| Compound | Space group | Method | Remark | Formation energy from the elements [eV per atom] |
|---|---|---|---|---|
| Pt4NiCu5 | C2/m | SevenNet-l3i5 (machine-learned potential) | - | -0.14 |
| C13H12N2O3 | #2 | r2SCAN+rVV10 | - | -0.20 |
| Mo3Ru2Ni | #187 | r2SCAN | - | 0.14 |
| Ti2W5C3N4 | P3m1 | GAM | doubtful: it includes the strain energy of another functional's geometry | 0.15 |
| MnNi6Zn | #123 | r2SCAN | - | -0.16 |
| L12 TaRh3 | - | r2SCAN+D3 | - | -0.66 |
| AuCu4Pd | #216 | r2SCAN | - | -0.03 |
| WAs | #129 | r2SCAN-L | - | 0.20 |
| ordered Hf0.5Zr0.5V2 | #22 | r2SCAN | - | 0.04 |
| RaGdCuS3 | Cmcm | r2SCAN | - | -1.92 |
| RaAuOF | #129 | HSE06 | - | -1.67 |
| VFe4Ir | #216 | r2SCAN | - | -0.08 |
| Ba2Pt2PbGe | #4 | r2SCAN | - | -0.90 |
| WCoGe | Pnma | PBEsol | - | -0.08 |
| TiHfNbC3 | Imm2 | AM05 | - | -0.81 |
| InNb2O6 | #12 | r2SCAN | - | -2.51 |
| Ag2CoAu9 | #12 | mBEEF | doubtful: it includes the strain energy of another functional's geometry | -0.01 |
| EuNp(PO4)2 | #2 | r2SCAN | - | -3.10 |
| CaMn2Al10 | #63 | r2SCAN | - | -0.23 |
| HgBe7S5Se3 | #156 | HSE06 | - | -0.91 |
| K2SrCdSb2 | #26 | r2SCAN+rVV10 | - | -0.79 |
| thallium cadmium sulfate (Tl2Cd2(SO4)3) | #19 | r2SCAN | - | -1.49 |
| neodymium vanadate (NdVO4) | #141 | PBE+U | - | -3.15 |
| Ba2ScO4 | #139 | LDA | doubtful: it includes the strain energy of another functional's geometry | -3.15 |